Computed values

Ruddlesden–Popper BaLa₂In₂O₇, magnesium atom occupying a lanthanum lattice site, in the growth regime where the defect forms most readily / r2SCAN with HSE06 band edges (remark: further charges may be stable) / defect formation energy at the valence band maximum (q = +1) 2.77 eV / defect formation energy at the valence band maximum (q = 0) 2.30 eV / defect formation energy at the valence band maximum (q = -1) 2.94 eV
NdOCl in P4/nmm, hydrogen in an interstitial position, in the growth regime where the defect forms most readily / r2SCAN with HSE06 band edges / defect formation energy at the valence band maximum (q = +1) -1.58 eV / defect formation energy at the valence band maximum (q = 0) 3.35 eV / defect formation energy at the valence band maximum (q = -1) 6.55 eV
ferroelectric orthorhombic ZrO₂, hydrogen in an interstitial position, in the growth regime where the defect forms most readily / r2SCAN with HSE06 band edges / defect formation energy at the valence band maximum (q = +1) -1.88 eV / defect formation energy at the valence band maximum (q = -1) 5.86 eV
AuAlSe₂ in Ibam, arsenic atom occupying a selenium lattice site, in the growth regime where the defect forms most readily / r2SCAN+rVV10 with HSE06 band edges / defect formation energy at the valence band maximum (q = 0) 1.83 eV / defect formation energy at the valence band maximum (q = -1) 1.89 eV
Al₁₇O₂₁N₃ in P1, nitrogen-on-oxygen antisite, Wyckoff position 1a at (0.15, 0.9, 0.17), chemical potentials most favourable to the defect / r2SCAN with HSE06 band edges (remark: further charges may be stable) / defect formation energy at the valence band maximum (q = -1) 3.62 eV
In₂AlN₃ in Cmc2₁, aluminum-on-indium antisite, μi fixed by the host's decomposition phases / r2SCAN with HSE06 band edges / defect formation energy at the valence band maximum (q = 0) 0.38 eV
GeAsSe in C2/m, antimony atom occupying a selenium lattice site, in the growth regime where the defect forms most readily / r2SCAN+rVV10 with HSE06 band edges / defect formation energy at the valence band maximum (q = +1) 0.32 eV / defect formation energy at the valence band maximum (q = 0) 0.83 eV / defect formation energy at the valence band maximum (q = -1) 2.26 eV
β-ZrNBr, sulfur atom occupying a nitrogen lattice site, in the growth regime where the defect forms most readily / r2SCAN+rVV10 with HSE06 band edges / defect formation energy at the valence band maximum (q = +1) -0.03 eV / defect formation energy at the valence band maximum (q = 0) 2.24 eV
LaSiBO₅ in P3₁, oxygen vacancy, Wyckoff position 3a at (-0.05, 0.95, 0.45), chemical potentials most favourable to the defect / r2SCAN with HSE06 band edges (remark: further charges may be stable) / defect formation energy at the valence band maximum (q = +2) -6.28 eV / defect formation energy at the valence band maximum (q = +1) -1.67 eV / defect formation energy at the valence band maximum (q = 0) 1.51 eV
Ag₂CO₃ in P2₁/m, silver self-interstitial, μi fixed by the host's decomposition phases / r2SCAN with HSE06 band edges (remark: further charges may be stable) / defect formation energy at the valence band maximum (q = -1) 3.75 eV
α-ZnP₂O₆ in C2/c, hydrogen in an interstitial position, in the growth regime where the defect forms most readily / r2SCAN with HSE06 band edges / defect formation energy at the valence band maximum (q = +1) -2.35 eV / defect formation energy at the valence band maximum (q = -1) 7.10 eV
wurtsalt ZnZrN2 in P3m1, O on N's site, site 1a at 0 0 0.63, in equilibrium with the phases into which the crystal would decompose / r2SCAN with HSE06 band edges (remark: further charges may be stable) / defect formation energy at the valence band maximum (q = +1) -1.24 eV
SrZn₂O₃ in Immm, aluminum atom occupying a zinc lattice site, in the growth regime where the defect forms most readily / r2SCAN with HSE06 band edges (remark: further charges may be stable) / defect formation energy at the valence band maximum (q = +1) -1.96 eV / defect formation energy at the valence band maximum (q = 0) 1.01 eV
β-Ga₂O₃, carbon atom occupying an oxygen lattice site, Wyckoff position 4i (0.5, 0, 0.76), at the chemical potential limit that most favours the defect / r2SCAN with HSE06 band edges (remark: further charges may be stable) / defect formation energy at the valence band maximum (q = +2) -0.25 eV / defect formation energy at the valence band maximum (q = +1) 1.57 eV / defect formation energy at the valence band maximum (q = 0) 3.52 eV / defect formation energy at the valence band maximum (q = -1) 6.95 eV
BaGe₄O₉ in P321, germanium vacancy, 6g site at (0.15, 0.66, 0.59), under growth conditions most favorable to the defect / r2SCAN with HSE06 band edges (remark: The perfect crystal gains by a distortion that a defect or a carrier set off in another calculation, so it is probably unstable at 0 K, and these numbers are for the undistorted form) / defect formation energy at the valence band maximum (q = +3) 0.02 eV / defect formation energy at the valence band maximum (q = +1) 3.17 eV / defect formation energy at the valence band maximum (q = 0) 5.39 eV / defect formation energy at the valence band maximum (q = -1) 8.39 eV / defect formation energy at the valence band maximum (q = -2) 11.47 eV
Ca₅Ga₂As₆ in Pbam, calcium vacancy, 4g site at (0.17, 0.51, 0), under growth conditions most favorable to the defect / r2SCAN with HSE06 band edges (remark: further charges may be stable) / defect formation energy at the valence band maximum (q = -2) 1.82 eV